According to OFR2, CuScSe2 (space group P3m1) has a unit cell volume of 93.90 Å³ and a number of atoms in the cell of 4.
At the DFT-LDA level, Sc2CuGe3 (space group P-6m2) shows a cell volume V of 97.29 Å³, a number of formula units Z of 1 and a volume per atom of 16.21 Å³.